Simulation summary

Within r2SCAN with spin–orbit coupling, monoclinic In6Se7 [P21/m, monoclinic] (remark: The undoped crystal's own electrons and holes change the coefficient by 10 μV/K or more up to 10¹⁹ per cm³ at 300 K, up to 10¹⁹ at 600 K and up to 10²⁰ at 900 K, and the second set's often at heavier doping and lower temperature too. Those values, of which some even have their sign reversed, hang on the gap, and on giving electrons and holes the same relaxation time. r2SCAN usually makes a gap too narrow. HSE06 gives these bands a gap of 0.30 eV) is found to have a 300 K undoped thermopower along the axis of third-highest σ of -85 uV/K, a 600 K undoped thermopower along the axis of third-highest σ of -120 uV/K and a 900 K undoped thermopower along the axis of third-highest σ of -164 uV/K. Within r2SCAN with spin–orbit coupling, cubic Ag3TaTe4 [P-43m, cubic] is found to have a Seebeck coefficient at zero doping and T = 900 K of 411 uV/K. Within HSE06 with spin–orbit coupling, cubic Ni3InN [Pm-3m, cubic] is found to have a Seebeck coefficient at zero doping and T = 300 K of 8 uV/K, a Seebeck coefficient at zero doping and T = 600 K of 15 uV/K and a Seebeck coefficient at zero doping and T = 900 K of 20 uV/K. Within HSE06 with spin–orbit coupling, MgHg4Se5 [I-4m2] is found to have a thermoelectric power of the undoped crystal parallel to the a axis at 300 K of -450 uV/K, a thermoelectric power of the undoped crystal parallel to the a axis at 600 K of -221 uV/K, a thermoelectric power of the undoped crystal parallel to the a axis at 900 K of -152 uV/K, a Seebeck coefficient S_c of the undoped material at 300 K of -481 uV/K, a Seebeck coefficient S_c of the undoped material at 600 K of -270 uV/K and a Seebeck coefficient S_c of the undoped material at 900 K of -207 uV/K. Within HSE06 with spin–orbit coupling, CuPt-type InGaP2 is found to have a Seebeck coefficient at zero doping and T = 900 K of -426 uV/K. Within r2SCAN with spin–orbit coupling, orthorhombic ZnSnP14 [Pnma, orthorhombic] (remark: The undoped crystal's own electrons and holes change the coefficient by 10 μV/K or more up to 10¹⁸ per cm³ at 900 K, and the second set's often at heavier doping and lower temperature too. Those values hang on the gap, and on giving electrons and holes the same relaxation time. r2SCAN usually makes a gap too narrow. In the DFT code and without spin-orbit coupling, HSE06 gives these bands a gap of 1.88 eV) is found to have a thermoelectric power of the undoped crystal parallel to the a axis at 900 K of -9 uV/K, a b-axis Seebeck coefficient α_b (undoped, T = 900 K) of -576 uV/K and a Seebeck coefficient S_c of the undoped material at 900 K of -164 uV/K. Within r2SCAN with spin–orbit coupling, monoclinic AgInGa4Te8 [C2, monoclinic] (remark: The undoped crystal's own electrons and holes change the coefficient by 10 μV/K or more up to 10¹⁸ per cm³ at 600 K and up to 10¹⁹ at 900 K, and the second set's often at heavier doping and lower temperature too. Those values, of which some even have their sign reversed, hang on the gap, and on giving electrons and holes the same relaxation time. r2SCAN usually makes a gap too narrow. HSE06 gives these bands a gap of 0.75 eV) is found to have an undoped Seebeck coefficient along the best-conducting direction at 300 K of -360 uV/K, an undoped Seebeck coefficient along the best-conducting direction at 600 K of -250 uV/K, an undoped Seebeck coefficient along the best-conducting direction at 900 K of -195 uV/K, an undoped Seebeck coefficient along the second-best conducting direction at 300 K of -393 uV/K, an undoped Seebeck coefficient along the second-best conducting direction at 600 K of -260 uV/K and an undoped Seebeck coefficient along the second-best conducting direction at 900 K of -213 uV/K. Within HSE06 with spin–orbit coupling, Ba2ScTaS6 [P21/c] is found to have a Seebeck coefficient at zero doping and T = 900 K of -589 uV/K.